DFT results

formula & symmetry & case & functional & remark & result \\
\hline
LiO8 & F222 & - & LDA & - & volume 9.3 Å³/atom \\
LaNiRh & No. 74 & - & r2SCAN & - & elastic constant (C44) 37.0 GPa; elastic constant (C55) 43.5 GPa; elastic constant (C66) 23.4 GPa \\
LiO2Cl & No. 63 & - & PBEsol & without LO-TO splitting & highest zone-center phonon 825 cm-1 \\
film of TiAl3(112) on CaSb2O6(10-11), fit 4 & - & - & r2SCAN+rVV10 & - & shortest distance across 1.87 Å; interface dipole -0.0772 eV \\
GaB2As3 & No. 186 & +0.5% biaxial strain in the (0001) plane & PET-OMat-S (machine-learned potential) & - & energy relative to the unstrained cell 0.510 meV/atom; mean in-plane stress, positive in tension 0.962 GPa \\
C12H10MnN4O10 & No. 15 & - & r2SCAN+rVV10 & - & mean phonon frequency (Mn) 186 cm-1; mean phonon frequency (C) 918 cm-1; mean phonon frequency (O) 487 cm-1; mean phonon frequency (N) 726 cm-1; mean phonon frequency (H) 1596 cm-1 \\
Hf4Ru3Rh & No. 47 & - & r2SCAN & - & reflectance (450 nm) 43 %; reflectance (550 nm) 45 %; reflectance (633 nm) 49 %; reflectance (650 nm) 49 % \\
VPt2Ge & I4/mmm & - & OFR2 & not the ground state; doubtful: it includes the strain energy of another functional's geometry & formation energy -0.36 eV/atom \\
YGaO3 & Imma & - & r2SCAN & doubtful & hole mass (harmonic mean over directions) 1.029 m_e \\
Sc6Ga2N & Fm-3m & - & r2SCAN+SOC & - & density of states within about 0.4 eV of the Fermi level 0.859 states/eV per atom \\
Ba5In4Te4S7 & Imm2 & - & r2SCAN+rVV10 & - & elastic constant (C11) 77.5 GPa; elastic constant (C12) 26.4 GPa; elastic constant (C13) 24.8 GPa; elastic constant (C22) 54.9 GPa; elastic constant (C23) 22.4 GPa; elastic constant (C33) 55.2 GPa \\
CaO(001) (rock salt type) covered by Ag(111) & - & - & r2SCAN+rVV10 with HSE06 band edges & - & electron barrier 3.01 eV \\